[r2SCAN meta-GGA] Ca2Th2C3 (I213, No. 199): cell volume V = 537.9 Å³, number of formula units Z = 4
[rev-vdW-DF2] BiAs5Se6Te3 (P3m1): cell volume = 382.9 Å³, number of atoms in the cell = 15
[DFT (PBEsol)] CsRb3S2 (P-4m2, No. 115): unit-cell volume = 234.8 Å³, number of formula units Z = 1
[r²SCAN+rVV10] RbSm2Ag3Se5 (Cmcm, No. 63): unit cell volume = 1144 Å³, number of formula units Z = 4
[DFT (PBE)] TlIn (Imma, No. 74): unit cell volume = 462.5 Å³, number of atoms in the cell = 16, volume per atom = 28.91 Å³
[SevenNet-l3i5 (machine-learned potential)] Ag2TeI4 (I4/m, No. 87) (remark: doubtful: it relaxed to a cell whose proportions differ from the given one's by over 8%): unit cell volume = 620.0 Å³, number of formula units Z = 2, volume per atom = 44.29 Å³
[DFT (PBE)] Ca2FeNbO6 (Amm2, No. 38): unit cell volume = 245.3 Å³, number of formula units Z = 2
[DFT (PBEsol)] ScMoN2 (P63/mmc, No. 194): conventional cell volume (Z = 2) = 81.68 Å³
[r²SCANh] BiScO4 (P2/c, No. 13): unit-cell volume (12 atoms) = 149.8 Å³, volume per atom = 12.48 Å³
[RPBE] hcp columbium: volume of the conventional unit cell (2 atoms) = 38.14 Å³
[rVV10] TaSn3S2Se6 (P2/m, No. 10): volume of the conventional unit cell = 309.9 Å³, number of atoms in the cell = 12, volume per atom = 25.83 Å³
[rev-vdW-DF2] Sr2CuGa (R3m): unit cell volume (hexagonal axes) = 389.2 Å³, number of formula units Z = 3, volume per atom = 32.43 Å³